Simulation summary

* hexagonal La₂O₃, Hf-Y pair (Hf_La–Y_La): HSE binding energy of the complex (Hf_La (q = +1) + Y_La (q = 0) → (Hf_La–Y_La) (q = +1), positive if bound) 0.17 eV
* ZrHfRu (space group I4mm): GGA-PBEsol atomic volume 18.2 Å³ per atom
* SbSe₂ (space group P3̄m1), 2D sheet, 5 ML: r2SCAN+D3(BJ) energy of cleavage 0.37 J m⁻²
* GdV0.5Ga0.5O3 (space group Pnma), random alloy: r2SCAN+U atomic volume 11.4 Å³ per atom
* NdPt₅ (space group P6/mmm): r²SCAN ħω_p 5.16 eV, √⟨v_F²⟩ 5.36 ×10⁵ m/s, λ × ρ0 10.3 ×10⁻¹⁶ Ω m², smallest principal plasma frequency 4.54 eV, ωp,max 6.23 eV, resistivity–mean free path product along the best axis 7.12 ×10⁻¹⁶ Ω m²
* HfTa4W5 (space group P4/mmm), +2.4% shear strain between [100] and [001]: PET-OMAD-S (machine-learned potential) strain energy Es 1.653 meV/atom, shear stress 1.325 GPa
* Rb₃Ag₂PuCl₉ (space group C2/m): r2SCAN+U ħω_p 0.55 eV, √⟨v_F²⟩ 0.98 ×10⁵ m/s, λ × ρ0 174 ×10⁻¹⁶ Ω m², smallest principal plasma frequency 0.48 eV, ωp,max 0.59 eV, resistivity–mean free path product along the best axis 153 ×10⁻¹⁶ Ω m²
* PtZnSb (space group F4̄3m): r²SCAN G 24.8 GPa, modulus of elasticity 69.7 GPa, negative ratio of transverse to axial strain 0.40, mass density 10.7 g/cc, bulk modulus B 122 GPa, universal anisotropy index A^U 0.14